When p-type carriers in orthorhombic sodium trichloromercurate in Pnma, #62 is calculated with r2SCAN + SOC, the maximum power factor divided by relaxation time at 300 K is 6.7 ×10¹⁰ W/(m K² s), the maximum power factor divided by relaxation time at 600 K is 9.9 ×10¹⁰ W/(m K² s) and the maximum power factor divided by relaxation time at 900 K is 13 ×10¹⁰ W/(m K² s).